SrCaAu2Zn intermetallic in Imm2 by r2SCAN -> softest optical mode frequency at q = 0 (negative if unstable) 52.97 1/cm
NbPtAl2 in P4/mmm, +1.5% uniaxial strain along [001], other dimensions held by PBEsol -> softest optical mode frequency at q = 0 (negative if unstable) 83.85 1/cm
Ga6AlP5As2 in R3m by r2SCAN -> softest optical mode frequency at q = 0 (negative if unstable) 43.72 1/cm, direction-averaged lattice contribution to the thermal conductivity at 300 K 40.42 W/(m K), κ_L (⊥ c, 300 K) 45.70 W/(m K), c-axis lattice thermal conductivity at 300 K 29.85 W/(m K), Tr(κ_L)/3 at 300 K with zero isotopic mass variance 41.85 W/(m K)
CoNiCuSn2 intermetallic in P3m1 by CHGNet 0.3.0 (machine-learned potential) -> softest optical mode frequency at q = 0 (negative if unstable) 62.28 1/cm
AlB2-type vanadium diboride, -1.5% axial strain in the [0001] direction by PBEsol -> softest optical mode frequency at q = 0 (negative if unstable) 497.4 1/cm
Ta2NbRh intermetallic in P4/mmm by PBEsol -> softest optical mode frequency at q = 0 (negative if unstable) 98.74 1/cm
LuMoO4Cl in P-1 by B3LYP -> softest optical mode frequency at q = 0 (negative if unstable) 67.48 1/cm
CdI2-type SiS2 in P-3m1, -0.5% uniaxial strain along [11-20] by rev-vdW-DF2 -> softest optical mode frequency at q = 0 (negative if unstable) 228.7 1/cm, direction-averaged lattice contribution to the thermal conductivity at 300 K 23.41 W/(m K), κ_L (⊥ c, 300 K) 33.68 W/(m K), c-axis lattice thermal conductivity at 300 K 2.869 W/(m K), Tr(κ_L)/3 at 300 K with zero isotopic mass variance 23.73 W/(m K)
La2Zr2Se7 in Fd-3m by SevenNet-l3i5 (machine-learned potential) -> softest optical mode frequency at q = 0 (negative if unstable) 19.49 1/cm
hafnium tungsten zirconium silicide (HfWZr2Si4) in Pmm2 by r2SCAN -> softest optical mode frequency at q = 0 (negative if unstable) 26.61 1/cm
As4SeS in P-1 by r²SCAN+rVV10 -> softest optical mode frequency at q = 0 (negative if unstable) 42.04 1/cm
NpAl3 intermetallic in Pm-3m by PBEsol (remark: not the ground state) -> softest optical mode frequency at q = 0 (negative if unstable) 187.3 1/cm
yttrium zirconium phosphide (YZrP2) in R-3m by HSE06 -> softest optical mode frequency at q = 0 (negative if unstable) 146.3 1/cm
C15 TaCr2 by HSE06 -> softest optical mode frequency at q = 0 (negative if unstable) 153.1 1/cm
half-Heusler MgCuSb by HISS -> softest optical mode frequency at q = 0 (negative if unstable) 164.9 1/cm
K2NaLiZn2Se4 in C222 by r2SCAN -> softest optical mode frequency at q = 0 (negative if unstable) 65.02 1/cm, ε_∞ (isotropic average) 4.687, polarization-averaged long-wavelength refractive index 2.165
HfZrCO in R3m by SevenNet-0 (machine-learned potential) -> softest optical mode frequency at q = 0 (negative if unstable) 121.3 1/cm
IrAg6 in I4/mmm by PBEsol -> softest optical mode frequency at q = 0 (negative if unstable) 43.91 1/cm
cadmium mercury zinc telluride (CdHg3ZnTe5) in Imm2, at a pressure of 2 GPa by r2SCAN -> softest optical mode frequency at q = 0 (negative if unstable) 10.46 1/cm
silver lithium gallium fluoride (Ag2LiGaF6) in Fm-3m, keeping the K2LiGaF6 lattice by r2SCAN -> softest optical mode frequency at q = 0 (negative if unstable) -98.63 1/cm, ε_∞ (isotropic average) 2.635, polarization-averaged long-wavelength refractive index 1.623, signed birefringence (n_ε − n_ω) 0.000
TaNb4 in C2/m by MACE-MPA-0 (machine-learned potential) -> softest optical mode frequency at q = 0 (negative if unstable) 84.01 1/cm
In4AlP4As in Imm2, (010) in-plane biaxial strain of +1.5% by r2SCAN -> softest optical mode frequency at q = 0 (negative if unstable) 53.12 1/cm
RbYS2 in P63/mmc, +2.25% biaxial strain in the (10-10) plane, other dimensions held by HSE06 -> softest optical mode frequency at q = 0 (negative if unstable) 39.34 1/cm
tin silicide (SnSi7) in Cm, under biaxial strain of +1.6% in the (001) plane, other dimensions fixed by PBEsol -> softest optical mode frequency at q = 0 (negative if unstable) 70.28 1/cm
LaNiRuIn2 intermetallic in P4/nmm by PET-OMat-S (machine-learned potential) -> softest optical mode frequency at q = 0 (negative if unstable) -32.95 1/cm
lithium magnesium zinc arsenide (Li2MgZnAs2) in P-4m2 by PET-OMAD-S (machine-learned potential) -> softest optical mode frequency at q = 0 (negative if unstable) 92.64 1/cm
Ag2In2SeS3 in C2, (001) in-plane biaxial strain of +1% by HSE12 -> softest optical mode frequency at q = 0 (negative if unstable) 37.55 1/cm
cobalt telluride (CoTe5) in P2/m, at a pressure of 2 GPa by PET-OMat-S (machine-learned potential) (remark: doubtful) -> softest optical mode frequency at q = 0 (negative if unstable) -53.85 1/cm
Ba2ZrTiN4 in I-4 by r2SCAN -> softest optical mode frequency at q = 0 (negative if unstable) 98.36 1/cm, ε_∞ (isotropic average) 6.580, polarization-averaged long-wavelength refractive index 2.565, signed birefringence (n_ε − n_ω) -0.133
9R-barium ruthenate in R-3m, -1.2% axial strain in the [11-20] direction by PBEsol -> softest optical mode frequency at q = 0 (negative if unstable) 53.53 1/cm
Na2WO4 in I-42m by MACE-MPA-0 (machine-learned potential) -> softest optical mode frequency at q = 0 (negative if unstable) 124.8 1/cm
Cu3AsS4 in P-43m by PBEsol -> softest optical mode frequency at q = 0 (negative if unstable) 80.73 1/cm